First-principles data

formula	space group	method	CIE L*	color coordinate a*	CIELAB b*	metric chroma C*ab
CaLaZn2Si2	P-3m1	r2SCAN	75	-1	9	9
IrCu2	P-3m1	r2SCAN	85	1	4	5
YPtZn4	Cmcm	r2SCAN	87	-1	10	10
La2NiPd3As4	P-4m2	r2SCAN	73	-1	0.00	1
Sr2ZnPtO6	I4/m	r2SCAN	40	6	-9	11
PtAu2Zn3	C2/c	r2SCAN	83	-3	11	11
TiRhP	P-62m	r2SCAN	75	-1	1	2
La5Au4Ga	P4/mmm	r2SCAN	83	-4	9	10
Sr3Cu4Au2	C2/m	r2SCAN	75	3	0.00	3
CaRh3Si2	Imma	r2SCAN	76	-3	5	6
TaNb2Ge6	C222	r2SCAN	81	0.00	1	1
La2Rh5Zn12	R-3m	r2SCAN	79	2	0.00	2
Ti2Ni3Al	Cmmm	r2SCAN	73	-3	-5	5
Sc6Ni5Zn	Cmmm	r2SCAN	65	3	-6	7
Sc2MgNbC	P4/mmm	r2SCAN	74	-2	5	5
TiGaSb	P4/nmm	r2SCAN	74	-2	-5	5
tetragonal BaNi2As2	I4/mmm	r2SCAN	65	2	7	7
Ba2Pd2Zn	C2/c	r2SCAN	74	5	4	6
Ga4BiSb2Te	I-42m	r²SCAN+rVV10	68	-3	-5	6
HoCuIn	P-62m	r2SCAN	78	-1	4	4
FePd3Cu2	P4/mmm	r2SCAN	84	0.00	5	5
Ba3Zn2Sb2As2	C2/m	r²SCAN+rVV10	70	-3	-1	3
YSc2MgGa4	R-3m	r2SCAN	81	1	1	1
TaCu5Zn4	P4/mmm	r2SCAN	81	12	21	24